formula  symmetry  system  method  result
Si4CSn2Ge  No. 115  -  PBEsol  near-Fermi-level density of states (DOS, window half-width ≈ 0.4 eV) 0.273 states/eV per atom; ΔH_mix relative to Si4CGe3 (P-4m2) and Si4CSn3 (P-4m2) 22.45 meV/atom
TmCrB4  Pbam  -  r2SCAN  elastic stiffness constant C44 218 GPa; elastic stiffness constant C55 216 GPa; elastic stiffness constant C66 248 GPa
Hf8ON2(100) slab  No. 12  -  r2SCAN  E_vac − EF 3.47 eV
Ba2GaSnP  No. 11  -  HSE06 + spin-orbit coupling  intrinsic thermopower at 300 K with a scattering rate proportional to the density of states 414 uV/K; intrinsic thermopower at 600 K with a scattering rate proportional to the density of states 226 uV/K; intrinsic thermopower at 900 K with a scattering rate proportional to the density of states 161 uV/K
CaAl4SiN6(001) slab  No. 4  -  r2SCAN  surface ionization potential (IP) 4.30 eV
Cu2ScInO4  P-3m1  -  r2SCAN  electric field gradient Vzz at Cu -8.55 ×10²¹ V/m²; EFG asymmetry (Cu) 0.00; Cu quadrupolar coupling constant CQ (absolute value) 45.5 MHz; highest NQR transition frequency for Cu 22.8 MHz; electric field gradient Vzz at Sc 4.24 ×10²¹ V/m²; EFG asymmetry (Sc) 0.00
Mg3ZnS4  I-42m  -  HSEsol  total magnetic moment per atom 0.00 μB per atom
Bi3Al5O12  Ia-3d  interstitial Al  DD-RSH-CAM  (+3/+1) transition level above the valence band 3.68 eV; (+3/+1) transition level below the conduction band 1.51 eV
Na2RaP2  I4/mmm  -  r²SCAN + spin-orbit coupling  magnitude of the valence-band spin splitting 0.00 meV; valence-band spin-splitting strength αv 0.00 eV Å; magnitude of the conduction-band spin splitting 0.00 meV; SOC-induced spin-splitting parameter α (conduction band) 0.00 eV Å
Mn(SO2)2(AsF6)2  No. 43  -  r²SCAN+U  elastic stiffness constant C44 7.1 GPa; elastic stiffness constant C55 7.0 GPa; elastic stiffness constant C66 10.1 GPa
Y3Ni4Al2(100) slab  No. 12  top layer half a layer of Y, then Ni  r2SCAN  change in distance of the outermost Y atoms from the slab midplane on relaxation -0.36 Å
Ag2SiP2  I-42d  -  HSE06  enthalpy of formation -0.14 eV per atom
C14H32N6  P-1  -  HSE06  theoretical bandgap energy 5.20 eV
TlWBr3Cl3  No. 8  -  r²SCAN+U+rVV10  effective mass of electrons 1.50 m_0
SrSn2N2  No. 166  -  r²SCAN+D3(BJ)  density 6.073 g/cm3; mean distance to the closest neighbouring atom 2.382 Å; cell parameter a 3.439 Å; lattice parameter c 28.28 Å; ⟨d⟩ from the Sr site to its 6 NNs 2.606 Å
AuAg5Zn6  Cmmm  (010) surface, 19.7 Å film  r2SCAN  mean distance to the closest neighbouring atom 2.677 Å; film thickness (nucleus to nucleus) 18.03 Å; smallest interatomic separation 2.636 Å